Within r²SCAN+rVV10, C28H32N2Si2 (P-1) is found to have a shear modulus of 4.6 GPa, a Young's modulus of 12.0 GPa, a Poisson ratio of 0.32, a density of 1.21 g/cm³, a hydrostatic bulk modulus of 9.5 GPa and a universal anisotropy index of 5.8. Within r²SCAN+rVV10, LiNbI6 (C2/m) is found to have an electron mass within layers of 1.1 m_e, an electron density of states mass of 1.8 m_e, an effective density of conduction states at 300 K of 6.3e+19 per cm³, a distance to the next conduction band of 0.13 eV, a hole mass of 0.76 m_e and a hole mass within layers of 0.51 m_e. Within r2SCAN, SrMg3Ga (P21/m) is found to have an energy of formation of -0.2 eV per atom. Within r²SCAN+rVV10, C13H10CuN2O6 (P-1) is found to have a mean Bader basin volume (N) of 12.7 Å³, a mean Bader basin volume (H) of 4.7 Å³, a mean Bader basin volume (Cu) of 10.7 Å³, a mean Bader basin volume (C) of 8.8 Å³ and a mean Bader basin volume (O) of 15.3 Å³. Within r2SCAN, Ti2RuAl3 (P63/mmc) is found to have a bulk modulus of 150 GPa. Within HSE06, CaPtAl (P4/nmm) is found to have a density of states within about 0.4 eV of the Fermi level of 0.373 states/eV per atom. BaMg11Al (C2/m) was studied in r2SCAN, where its elastic constant (C11) equals 68.1 GPa, its elastic constant (C12) equals 20.0 GPa, its elastic constant (C13) equals 21.1 GPa, its elastic constant (C22) equals 71.3 GPa, its elastic constant (C23) equals 21.5 GPa and its elastic constant (C33) equals 66.7 GPa. Within r2SCAN, Mn2NiCuN (P4/mmm) is found to have a nearest neighbours (Ni–N) of 1.86 Å, a nearest neighbours (Mn–N) of 1.96 Å and a nearest neighbours (Mn–Cu) of 2.70 Å.